## Ga2 La1 Pd2 Sc1 (space group P-3m1)
DFT-HSE06 results
remark: doubtful: it includes the strain energy of another functional's geometry
formation energy per atom: -0.99 eV per atom